DFT results

crystal; symmetry; system; method; remark; result; observed
Mg3Ti2O7; Cmc21; -; r2SCAN; -; electron effective mass 2.70 m_0; -
LiCuSe; P63/mmc; -; LDA; doubtful: it relaxed to a cell whose proportions differ from the given one's by over 8%; B0 59 GPa; -
BeZn2CdTe4; Pm; -; HSE06; -; lowest zone-center optical phonon frequency (negative if imaginary) 44.12 cm-1; -
AgInZrS4; Imma, no. 74; negative charge carriers (e⁻); r²SCAN + spin-orbit coupling; The undoped crystal's own electrons and holes change the coefficient by 10 μV/K or more up to 10¹⁸ per cm³ at 900 K, and the second set's often at heavier doping and lower temperature too. Those values hang on the gap, and on giving electrons and holes the same relaxation time. r2SCAN usually makes a gap too narrow. HSE06 gives these bands a gap of 1.45 eV; "maximum S²σ/τ at 300 K 7.1 ×10¹⁰ W/(m K² s); maximum S²σ/τ at 600 K 18 ×10¹⁰ W/(m K² s); maximum S²σ/τ at 900 K 29 ×10¹⁰ W/(m K² s)"; -
ScPuS3; Pnma, no. 62; -; r²SCAN shifted to the HSE06 gap; -; "refractive index in the long-wavelength limit 2.60; electronic part of the relative permittivity (εel) 6.74; refractive index at 589 nm 2.86; zero-frequency electronic birefringence Δn(0) 0.038; Δn at 589 nm 0.012; direct absorption edge (α = 1 μm⁻¹) 2.38 eV"; -
Nb2O3F3; R-3m, no. 166; -; r2SCAN; -; B0 156 GPa; -
Cs2LiBiCl6; Fm-3m, no. 225; -; r²SCAN+rVV10; -; "energy above the ground-state hull 0.0 meV atom⁻¹; cohesive energy 3.30 eV/atom; crystallographic density Dx 3.99 g/cc; formation energy with SOC -1.891 eV/atom"; -
In4GaAl3N8; Cm, no. 8; neutral Vac(Al) (site 2 of 3), 32-atom cell, from the pure elements; r2SCAN; doubtful: the cell, or its vacuum, may be too small for this result; E_f 9.05 eV; -
BeB2; F-43m; -; r2SCAN; -; "rigidity modulus 230.2 GPa; Young's modulus E 513 GPa"; BeB2 (P6/mmm): shear modulus = 154 GPa (ceramic, contains a small amount of Be2B, sample density 2.25 g/cm3)
SrCaPb; Pnma, no. 62; -; r²SCAN shifted to the HSE06 gap + spin-orbit coupling; -; "calculated energy difference ΔE (absorption onset minus band gap) 0.28 eV; direct absorption edge (α = 10 μm⁻¹) 1.24 eV; direct absorption coefficient at 589 nm 58 per μm; limiting efficiency of a 0.5-micrometre-thick solar cell based on the direct absorption spectrum 10.8 %"; -
CdLaCuAsP; Cm, no. 8; on the lattice of MgLaCuAsP; PBEsol; -; calculated bandgap energy 0.16 eV; -
La4SiSb2; I-42d, no. 122; -; r²SCAN+rVV10; -; electronic density of states N(EF) with SO coupling 0.93 per eV per atom; -
Y3MnAl3Si2; P-62m; -; PBEsol; not the ground state; "a-axis length 6.821 angstrom; length of lattice vector c 4.175 angstrom"; -
Sc5Ag4In; P4/mmm; +1.5% biaxial strain in the (001) plane; PBEsol; -; "electronic DOS in a window of about ±0.2 eV centered on the Fermi energy 0.886 states/eV per atom; ΔE vs. the undeformed cell 2.463 meV atom⁻¹; direction-averaged in-plane stress σip (positive for tension) 1.411 GPa"; -
D022 VAl3; -; -; r²SCAN+DMFT at 600 K with a fixed double counting, paramagnetic; -; "Eg (DMFT, paramagnetic) 0.0 eV; DMFT quasiparticle mass enhancement m*/mb 1.22; coefficient of the T-linear electronic heat capacity per formula unit in DMFT 2.1 mJ/(mol K²); largest instantaneous local magnetic moment along one axis from DMFT 1.78 μ_B; largest long-lived local moment along one axis in paramagnetic DMFT 0.11 μ_B"; -
La2Pd6Sb3; P-62m, no. 189; -; r2SCAN; -; "bare plasma frequency ωpl 2.46 eV; square root of the mean-square Fermi velocity 3.76 ×10⁵ m/s; ρλ 32.6 ×10⁻¹⁶ Ω m²; ωp,min 2.43 eV; plasma frequency along the direction where it is highest 2.53 eV; figure of merit ρλ along the optimal transport axis 27.3 ×10⁻¹⁶ Ω m²"; -
Ba6NiPt2; C2/m, no. 12; -; r²SCAN+rVV10; -; "mean Bader charge on barium atoms 0.83 e; mean Bader charge on nickel atoms -1.48 e; mean Bader charge on platinum atoms -1.75 e"; -
Li2PdP2O7; Imma, no. 74; -; r2SCAN; -; "elastic modulus c11 41.4 GPa; elastic modulus c12 21.6 GPa; elastic modulus c13 21.5 GPa; elastic modulus c22 156 GPa; elastic modulus c23 12.2 GPa; elastic modulus c33 32.0 GPa"; -
HfZr2N4; I-42d; -; r2SCAN; -; net spin moment 0.00 μ_B/atom; -
ZrTi2VN4; F222; neutral Ti vacancy (site 1 of 2), 32-atom cell, from the pure elements; r2SCAN; -; E_f 3.20 eV; -
rhombohedral Ba2BiTaO6; -; -; r²SCAN + spin-orbit coupling; -; "spin splitting of the valence band 0.00 meV; valence-band spin-splitting constant 0.00 eV Å; spin-orbit-induced spin splitting in the conduction band 0.00 meV; conduction-band spin-splitting constant α 0.00 eV Å"; -
YInSn2; P4/mmm; -; r2SCAN; -; "rigidity modulus 22.3 GPa; Young's modulus E 59.8 GPa; Poisson ratio (ν) 0.34; crystallographic density Dx 7.19 g/cc; bulk modulus 62.7 GPa; AU 0.59"; -
NiGe2P3; Cm, no. 8; -; SCAN; -; ΔHf -0.14 eV/atom; -
SrPt(PO4)2; C2/m, no. 12; -; r2SCAN; -; "Vzz(Sr) -9.28 ×10²¹ V/m²; Sr quadrupolar asymmetry parameter ηQ 0.24; Sr quadrupolar coupling constant CQ (absolute value) 68.5 MHz; highest nuclear quadrupole resonance frequency of strontium 11.4 MHz; Vzz(P) -2.96 ×10²¹ V/m²; P quadrupolar asymmetry parameter ηQ 0.10"; -